Calculated properties

Formula  Symmetry  Case  Method  Phonon thermal conductivity in the a direction inside one 100 nm grain [W/m-K]  Lattice contribution to the thermal conductivity along b within one grain of size 100 nm [W/m-K]  Lattice thermal conductivity along the c axis within a single 100 nm grain [W/m-K]
olivine-type NaSmGeO4  -  temperature: 600 K  r²SCAN  1.5  2.0  1.5
Cu2HgSiS4  I-42m, No. 121  temperature: 300 K  r²SCAN  1.1  1.1  0.71